First-principles data

When Cs2MnAuSe4 [Amm2] is calculated with r²SCAN+rVV10, the formation energy relative to the convex hull is 109 meV atom⁻¹, the cohesive energy Ec is 3.27 eV atom⁻¹, the calculated density is 4.23 g/cm³ and the formation energy with SOC is -0.820 eV atom⁻¹.
We ran r²SCAN on FrK(ClO4)2 [R-3m] and found that its formation energy relative to the convex hull is 22 meV atom⁻¹, its calculated density is 3.60 g/cm³ and its formation energy with SOC is -0.731 eV atom⁻¹.
When Fe8Al3 [R-3m] (wavelength: 633, thickness: 10) is calculated with r²SCAN, from the optical spectrum, the ħω_p (Drude) is 5.74 eV.
When antimony-site carbon (CSb) in Ca5Al2Sb6 [Pbam] (Wyckoff position 4g (0.16, 0.82, 0), chemical potential limit giving the lowest defect formation energy) is calculated with r²SCAN+rVV10 with HSE06 band edges (remark: further charges may be stable), the defect formation enthalpy with the Fermi energy at midgap is 2.96 eV.
When NaH2N [P-42_1m] (-1.5% biaxial strain parallel to (001)) is calculated with r²SCAN+D3(BJ), the energy relative to the unstrained structure is 0.846 meV atom⁻¹ and the ⟨σ∥⟩ (tension positive) is -0.976 GPa.
When a missing nitrogen atom (VN) in CsCa(N3)3·H2O [P-1] (2i site, fractional coordinates 0.04, 0.82, 0.45, in equilibrium with the competing phases the host would decompose into) is calculated with r²SCAN with HSE06 band edges, the defect formation enthalpy with the Fermi energy at midgap is -0.21 eV.
We ran r²SCAN+D4 on Bi3SbS6 [P2_1/m] and found that its formation energy per atom is -0.40 eV atom⁻¹.
When beryllium selenide [P-3m1] is calculated with r²SCAN+rVV10 and r²SCAN, the valence-band Fröhlich constant is 0.557, the polaronic binding energy of a hole is 39 meV, the polaronic hole mass is 1.1 m_e and the average LO phonon energy is 69 meV.